DFT results

rhombohedral SrNa6F8 [No. 148]; r2SCAN+D3(BJ) (remark: doubtful: it includes the strain energy of another functional's geometry); formation energy -3.14 eV per atom
Zr2TiPt4Si4 [Immm]; PET-OMat-S (machine-learned potential); formation energy -0.93 eV per atom
Ga2V2O7 [C2/m]; r2SCAN+rVV10; formation energy -2.36 eV per atom
monoclinic La2Co2CSi2 [No. 12]; r²SCAN; formation energy -0.60 eV per atom
Hf2CS MAX phase [No. 194]; HSE (remark: doubtful: it includes the strain energy of another functional's geometry); formation energy -1.47 eV per atom
Ga3SiCN3 [Pmn21]; HSE06+D3; formation energy -0.59 eV per atom
Cu3Al [Pmmn]; r²SCAN; formation energy -0.20 eV per atom [observed: Cu3Al (phase not stated): formation enthalpy = -16.8 kcal/mol, or -0.182 eV/atom (298 K)]
orthorhombic RaCaSn [No. 62]; r²SCAN; formation energy -0.74 eV per atom
rhombohedral RbK2Ag3Sb2 [No. 166]; r2SCAN+rVV10; formation energy -0.41 eV per atom
cubic YbPdAg4 [No. 216]; MACE-MPA-0 (machine-learned potential); formation energy -0.23 eV per atom
trigonal Rb2Sn2BiAs [No. 156]; r2SCAN+rVV10; formation energy -0.40 eV per atom
tetragonal EuNiGe3 [No. 107]; SevenNet-l3i5 (machine-learned potential); formation energy -0.55 eV per atom